Ga$_4$HgAs$_4$S (I$\bar{4}$) by the study of doping limits (r2SCAN, against HSE06's band edges) → p-type pinning energy relative to the VBM 0.72 eV, n-type doping limit below the CBM 0.39 eV